When Ta8Ti2O (C2/m) is calculated with r2SCAN meta-GGA, the crystal density is 14.29 g/cc, the energy above the convex hull of competing phases is 48 meV atom⁻¹, the cohesive energy Ec is 7.40 eV/atom and the electronic DOS g(EF) is 1.10 per eV per atom. When NiV2In3Se6 (P-62m) is calculated with r2SCAN meta-GGA, the crystal density is 6.001 g/cc, the mean NN distance is 2.592 Å, the cell length a is 5.929 Å, the unit-cell parameter c is 8.897 Å, the average nearest-neighbor distance around V (CN = 6) is 2.491 Å and the average nearest-neighbor distance around Ni (CN = 6) is 2.470 Å. When Pd3NdH4 (P-421m) is calculated with HSE06+D3, the crystal density is 9.44 g/cc. We ran r2SCAN+rVV10 on Ta3Bi2RbCs2O12 (C2/m) and found that its crystal density is 6.49 g/cc, its energy above the convex hull of competing phases is 74 meV atom⁻¹ and its cohesive energy Ec is 5.77 eV/atom. When MgGaScO4 (R3m) is calculated with DFT (PBEsol), the crystal density is 4.282 g/cc, the mean NN distance is 1.971 Å, the cell length a is 3.299 Å, the unit-cell parameter c is 25.05 Å and the mean distance between the scandium site and the 6 closest atoms is 2.148 Å. When W3B2C (Cmcm) is calculated with r2SCAN+D4, the crystal density is 15.50 g/cc, the energy above the convex hull of competing phases is 440 meV atom⁻¹ and the electronic DOS g(EF) is 0.47 per eV per atom. When MgPb4Se5 (I4/m) is calculated with r2SCAN+rVV10, the crystal density is 7.55 g/cc, the energy above the convex hull of competing phases is 34 meV atom⁻¹ and the cohesive energy Ec is 3.56 eV/atom. When Al2CTe (I-42d) is calculated with r2SCAN meta-GGA, the crystal density is 4.31 g/cc, the energy above the convex hull of competing phases is 106 meV atom⁻¹ and the cohesive energy Ec is 4.53 eV/atom. When CoHf2SrP4 (P3m1) is calculated with r2SCAN meta-GGA, the crystal density is 6.74 g/cc, the energy above the convex hull of competing phases is 133 meV atom⁻¹, the cohesive energy Ec is 5.16 eV/atom and the electronic DOS g(EF) is 0.37 per eV per atom. When PbSb2O6-type calcium metaantimonate is calculated with r2SCAN meta-GGA, the crystal density is 5.23 g/cc, the energy above the convex hull of competing phases is -78 meV atom⁻¹ and the cohesive energy Ec is 4.76 eV/atom. When Pd4Y2P3 (I-4m2) is calculated with r2SCAN meta-GGA, the crystal density is 7.30 g/cc, the energy above the convex hull of competing phases is 12 meV atom⁻¹, the cohesive energy Ec is 4.98 eV/atom and the electronic DOS g(EF) is 0.20 per eV per atom. We ran r2SCAN+rVV10 on a-Al–Sc–Si–O (22.3 at.% Al, 8.5 at.% Sc, 7.7 at.% Si and 61.5 at.% O) (remark: a learned potential made the glass) and found that its volumetric mass density is 3.09 g/cc. When Al2AgAsTe2 (I-4m2) is calculated with r2SCAN+rVV10, the crystal density is 4.94 g/cc, the energy above the convex hull of competing phases is 37 meV atom⁻¹ and the cohesive energy Ec is 3.55 eV/atom. When BiGeTe3 (R-3) is calculated with r2SCAN meta-GGA, the crystal density is 6.19 g/cc, the energy above the convex hull of competing phases is -38 meV atom⁻¹ and the cohesive energy Ec is 2.79 eV/atom. We ran r2SCAN+rVV10 on Ag3Cs3Sb2 (R-3m) and found that its crystal density is 5.54 g/cc and its cohesive energy Ec is 2.60 eV/atom. When TaRu3Ba4O12 (R-3m) is calculated with r2SCAN meta-GGA, the crystal density is 7.38 g/cc. We ran a learned potential on amorphous Si59Ta41 oxynitride with 20% N and found that its density (d) is 4.525 g/cc, its atomic density is 67.074 atoms/nm³ and its average cation coordination number is 4.451. We ran r2SCAN meta-GGA on TaYGe (P4/nmm) and found that its crystal density is 8.98 g/cc, its energy above the convex hull of competing phases is 4 meV atom⁻¹, its cohesive energy Ec is 6.02 eV/atom and its electronic DOS g(EF) is 0.31 per eV per atom. We ran HSE06 hybrid DFT on FeSi-type ruthenium monosilicide (P213) (+3% uniaxial deformation along [001]) and found that its crystal density is 8.264 g/cc, its mean NN distance is 2.368 Å, its shortest Ru–neighbor distance in the first coordination shell is 2.368 Å, its longest Ru–X distance (X = first-shell neighbor) is 2.891 Å and its average strain perpendicular to the loading direction is -0.959 %. As measured, unstrained RuSi (FeSi type, P213) has a density of 8.25 g/cm³. When titanium trisulfide (P21/m) is calculated with rev-vdW-DF2, the crystal density is 3.25 g/cc and the energy above the convex hull of competing phases is -40 meV atom⁻¹. In the lab, it shows a density of 3.25 g/cm³ (x-ray). When Ir2Nd5O12 (C2/m) is calculated with r2SCAN meta-GGA, the crystal density is 7.72 g/cc and the energy above the convex hull of competing phases is -20 meV atom⁻¹. We ran r2SCAN meta-GGA on LiBiS2 (I41/amd) and found that its crystal density is 5.38 g/cc, its energy above the convex hull of competing phases is 12 meV atom⁻¹ and its cohesive energy Ec is 3.28 eV/atom. We ran r2SCAN+rVV10 on defect chalcopyrite mercury gallium telluride and found that its crystal density is 6.34 g/cc, its energy above the convex hull of competing phases is -20 meV atom⁻¹ and its cohesive energy Ec is 2.75 eV/atom. In the lab, HgGa2Te4 (I-4) shows a density of 6.42 g/cm³ (direct experimental density, not x-ray). We ran a learned potential on amorphous Si79Al12Ti9 oxynitride with 37% N and found that its density (d) is 2.701 g/cc, its atomic density is 78.386 atoms/nm³ and its average cation coordination number is 4.076.